{"compound": "Li7SbO6", "space_group": "R3", "system": "at 300 K", "method": "r²SCAN", "lattice thermal conductivity within one 100 nm grain (a) [W/(m K)]": 3.3, "lattice thermal conductivity within one 100 nm grain (b) [W/(m K)]": 3.3, "lattice thermal conductivity within one 100 nm grain (c) [W/(m K)]": 4.5}
{"compound": "LaHf2F11", "space_group": "Ibam", "system": "at 300 K", "method": "r²SCAN", "lattice thermal conductivity within one 100 nm grain (a) [W/(m K)]": 1.3, "lattice thermal conductivity within one 100 nm grain (b) [W/(m K)]": 1.1, "lattice thermal conductivity within one 100 nm grain (c) [W/(m K)]": 0.67}